Computed values

Compound & Space group & Method & Spin splitting of the valence band [meV] & Coefficient α of the SOC-induced valence-band spin splitting [eV Å] & SOC-induced conduction-band spin splitting [meV] & Linear spin-splitting coefficient of the conduction band [eV Å] \\
\hline
LaCuSnS3 & Cmcm & r2SCAN + SOC & 0.00 & 0.00 & 0.00 & 0.00 \\
monoclinic N$_2$OSrTa & No. 12 & r2SCAN + SOC & 0.00 & 0.00 & 0.00 & 0.00 \\
monoclinic Cl$_6$InNaTl$_2$ & No. 14 & r2SCAN + SOC & 0.00 & 0.00 & 0.00 & 0.00 \\
KTeS3 & P-1 & r2SCAN + SOC & 0.00 & 0.00 & 0.00 & 0.00 \\
monoclinic Br$_8$KPaTl$_2$ & No. 10 & r2SCAN + SOC & 0.00 & 0.00 & 0.00 & 0.00 \\
rhombohedral IrRbS$_2$ & No. 166 & r2SCAN + SOC & 0.00 & 0.00 & 0.00 & 0.00 \\
orthorhombic Cs$_3$O$_5$Re & No. 63 & r2SCAN + SOC & 0.00 & 0.00 & 0.00 & 0.00 \\
orthorhombic CuInSe$_4$Sn & No. 74 & r2SCAN + SOC & 0.00 & 0.00 & 0.00 & 0.00 \\